With r2SCAN+rVV10 with HSE06 band edges, we obtain for C2/m Al2O3(100) on I-42d AgAlS2(101) a valence band offset E_v(film) − E_v(substrate) of -2.68 eV and a conduction band offset E_c(film) − E_c(substrate) of 0.76 eV. With DFT-r2SCAN, we obtain for CuCo₄InSe₈ in F-43m an average QTAIM charge of Cu of 0.45 e, an average QTAIM charge of Co of 0.63 e, an average QTAIM charge of In of 1.07 e and an average QTAIM charge of Se of -0.50 e. With r2SCAN with HSE06 band edges, we obtain for Pr_Y in β-Y₂Si₂O₇ in C2/m (in the growth that favours it most) a formation energy (E_F = E_g/2) of 0.34 eV. Calculations on Na on K's site in KH4F5 in I41/a (in the growth that favours it most) with r2SCAN with HSE06 band edges yield a formation energy in the 0 charge state with the Fermi level at the valence band maximum of 0.00 eV.